Computed values

With r²SCAN+rVV10, we obtain for P-43m Cu3TaSe4(100) deposited on F-43m GaAs(100), coincidence cell 2 a shortest film–substrate distance of 2.34 Å.
With r²SCAN+rVV10, we obtain for P-6m2 WC(10-10) deposited on Fm-3m AgCl(100) a shortest film–substrate distance of 2.11 Å and a dipole-induced potential shift at the interface of -0.29 eV.
With r²SCAN+rVV10, we obtain for P-62m TaN(11-20) deposited on Fm-3m NiO(100) a shortest film–substrate distance of 1.95 Å.
Calculations on P-43m Cu3TaSe4(110) deposited on Fd-3m La2Zr2O7(110) with r²SCAN+rVV10 yield a shortest film–substrate distance of 1.89 Å.
With r²SCAN+rVV10, we obtain for R3m InSe(0001) deposited on Fd-3m Si(111) a shortest film–substrate distance of 2.31 Å.
With r²SCAN+rVV10, we obtain for I4_1/amd YSi2(001) deposited on P6_3mc ZnS(10-10) [4H polytype] a shortest film–substrate distance of 2.51 Å and a dipole-induced potential shift at the interface of -0.62 eV.
Calculations on Cc Ga2S3(010) deposited on P6_3/mmc MoTe2(0001) with r²SCAN+rVV10 yield a shortest film–substrate distance of 2.93 Å.
With r²SCAN+rVV10, we obtain for Pnnm CuSe2(010) deposited on P-3m1 Sm2O2S(01-11) a shortest film–substrate distance of 2.73 Å and a dipole-induced potential shift at the interface of 0.20 eV.